formula  symmetry  functional  result
tetragonal Hf4Ni4Si7  I4/mmm, tetragonal  DFT-r2SCAN  N(E_F) including spin-orbit coupling 0.40 per eV per atom; atomization energy per atom with SOC 5.74 eV/atom
tetragonal Y4NpS5  I4/mmm, tetragonal  DFT-r2SCAN  N(E_F) including spin-orbit coupling 0.47 per eV per atom
tetragonal Ba2PdPt3Zn4  P-4m2, tetragonal  DFT-r2SCAN  N(E_F) including spin-orbit coupling 0.30 per eV per atom
cubic HfTaNb2  Fm-3m, cubic  DFT-r2SCAN  N(E_F) including spin-orbit coupling 1.65 per eV per atom; atomization energy per atom with SOC 6.48 eV/atom
Sr2RhAuN  P4/mmm  DFT-r2SCAN  N(E_F) including spin-orbit coupling 0.39 per eV per atom
tetragonal Y2FePt9  P4/mmm, tetragonal  DFT-r2SCAN  N(E_F) including spin-orbit coupling 0.64 per eV per atom; atomization energy per atom with SOC 5.67 eV/atom
Ba6SbPo2I3  C2/m  r²SCAN+rVV10  N(E_F) including spin-orbit coupling 0.38 per eV per atom
rhombohedral Ta2Nb5Ni6  R-3m, rhombohedral  DFT-r2SCAN  N(E_F) including spin-orbit coupling 1.02 per eV per atom; atomization energy per atom with SOC 5.93 eV/atom
ScPt5B  P4/mmm  DFT-r2SCAN  N(E_F) including spin-orbit coupling 0.47 per eV per atom; atomization energy per atom with SOC 5.83 eV/atom
tetragonal NbIr8  I4/mmm, tetragonal  DFT-r2SCAN  N(E_F) including spin-orbit coupling 0.79 per eV per atom; atomization energy per atom with SOC 6.64 eV/atom
tetragonal CrPd9Bi2  P4/mmm, tetragonal  DFT-r2SCAN  N(E_F) including spin-orbit coupling 0.55 per eV per atom
tetragonal Ca2Zn4Ga3Sn  P-4m2, tetragonal  DFT-r2SCAN  N(E_F) including spin-orbit coupling 0.29 per eV per atom
Hf3Mn2Pt  P4/mmm  DFT-r2SCAN  N(E_F) including spin-orbit coupling 0.38 per eV per atom; atomization energy per atom with SOC 5.35 eV/atom
Sc3CoGa3Sn2  P-62m  DFT-r2SCAN  N(E_F) including spin-orbit coupling 0.37 per eV per atom
tetragonal Ta4Nb4Pt  I4/mmm, tetragonal  DFT-r2SCAN  N(E_F) including spin-orbit coupling 0.74 per eV per atom; atomization energy per atom with SOC 6.97 eV/atom
monoclinic YbV(AsO4)2  C2/m, monoclinic  r²SCAN+U  N(E_F) including spin-orbit coupling 0.47 per eV per atom
monoclinic Pd7Bi2Se2  C2/m, monoclinic  DFT-r2SCAN  N(E_F) including spin-orbit coupling 0.43 per eV per atom
monoclinic Pt3Bi4  C2/m, monoclinic  r²SCAN+rVV10  N(E_F) including spin-orbit coupling 0.45 per eV per atom
orthorhombic Pr2AuP3  Pnma, orthorhombic  DFT-r2SCAN  N(E_F) including spin-orbit coupling 0.09 per eV per atom
MnCu4Au  F-43m  DFT-r2SCAN  N(E_F) including spin-orbit coupling 0.39 per eV per atom
tetragonal NiAu3  I4/mmm, tetragonal  DFT-r2SCAN  N(E_F) including spin-orbit coupling 0.40 per eV per atom
monoclinic MnAg2Au6  C2/m, monoclinic  DFT-r2SCAN  N(E_F) including spin-orbit coupling 0.28 per eV per atom
trigonal Y2Pt12Si7  P-3, trigonal  DFT-r2SCAN  N(E_F) including spin-orbit coupling 0.26 per eV per atom; atomization energy per atom with SOC 5.80 eV/atom
hexagonal UPdSb  P63/mmc, hexagonal  DFT-r2SCAN  N(E_F) including spin-orbit coupling 0.54 per eV per atom